Computed values

Gd3ZrO in #115 / MACE-MPA-0 (machine-learned potential) / cell volume (5 atoms): 116.5 Å³ / volume per atom: 23.29 Å³